Simulation summary

- USi3 [Pm-3m]: r²SCAN unit cell dimension a 4.005 Å; vs measured: a = 4.04 Å (AuCu3 type, given as U-U distance)
- PdAgZn2 [No. 225]: r²SCAN 4d orbital population per Pd atom (occupied states) 9.6, DOS-weighted average of E − EF over occupied Pd 4d states -3.20 eV, 4d orbital population per Ag atom (occupied states) 9.9, DOS-weighted average of E − EF over occupied Ag 4d states -5.49 eV, 3d orbital population per Zn atom (occupied states) 10, DOS-weighted average of E − EF over occupied Zn 3d states -7.67 eV
- LaHPo [No. 187], Po_i defect: HSE06 (remark: further charges may be stable) E(0/−1) - E_VBM 1.71 eV, E_CBM - E(0/−1) 0.52 eV
- SrCaHg4 [Cm]: PBEsol crystal density 9.971 g/cm3, average nearest-neighbor distance 3.022 Å, mean separation ⟨d⟩ between calcium and its 14 closest neighbors 3.439 Å, mean separation ⟨d⟩ between strontium and its 14 closest neighbors 3.448 Å
- Sr4NiTaO8 [No. 65]: r2SCAN+U μ_Ni 1.12 Bohr magnetons
- Pd6BiSe2 [I4mm]: r²SCAN ⟨V_Bader⟩(Pd) 17.1 Å^3, ⟨V_Bader⟩(Bi) 18.9 Å^3, ⟨V_Bader⟩(Se) 22.5 Å^3
- ScSnSbTe4 [No. 160], uniaxial strain ε = -1% along [0001]: SCAN+rVV10 strain energy 0.570 meV/atom, uniaxial stress (tension positive) -0.381 GPa
- Ti6GeSb2 [P-62m]: r²SCAN 3d orbital population per Ti atom (occupied states) 3.0, DOS-weighted average of E − EF over occupied Ti 3d states -1.70 eV, 4s orbital population per Ge atom (occupied states) 1.3, DOS-weighted average of E − EF over occupied Ge 4s states -9.61 eV, 4p orbital population per Ge atom (occupied states) 3.3, DOS-weighted average of E − EF over occupied Ge 4p states -3.41 eV
- Rb2LiAsF6 [No. 225]: PBEsol (remark: without LO-TO splitting) highest Γ-point phonon frequency 464 1/cm
- Tl3OF [P21/m]: r2SCAN+rVV10 ⟨V_Bader⟩(Tl) 30.6 Å^3, ⟨V_Bader⟩(O) 14.9 Å^3, ⟨V_Bader⟩(F) 14.8 Å^3
- AuCrTe4 [No. 10], (10-1) face, outermost layer a half layer of Au, subsurface Te: r2SCAN+rVV10 work function 5.23 eV
- wurtzite ZnSe [P63mc], Tb on Zn's site, in the growth that favours it most: r2SCAN with HSE06 band edges formation energy at the VBM for charge state +1 -0.15 eV, formation energy at the VBM for charge state 0 2.28 eV, formation energy at the VBM for charge state -1 5.19 eV
- TlSc(AsO4)2 [No. 119]: r2SCAN+rVV10 crystal density 6.00 g/cm3, formation energy ΔEcp relative to the most competing phases 29 meV/atom, cohesion energy 4.76 eV atom⁻¹
- Zn3CoN [No. 123]: SevenNet-0 (machine-learned potential) lowest ω_opt(Γ) (< 0 if imaginary) -55.65 1/cm
- BaAu4Al4 [No. 137]: r²SCAN principal component of the electric field gradient at the barium site -6.91 ×10²¹ V/m², EFG asymmetry parameter η at the Ba site 0.00, size of the Ba NMR quadrupolar coupling CQ 39.4 MHz, highest ν_NQR(Ba) 19.7 MHz, principal component of the electric field gradient at the aluminum site 0.83 ×10²¹ V/m², EFG asymmetry parameter η at the Al site 0.14
- alpha-Al2O3 [R-3c], Zn on Al's site next to interstitial Cu: PBE0 (remark: Zn_Al–Cu_i can rearrange into a lower defect) E(+1/0) - E_VBM 3.54 eV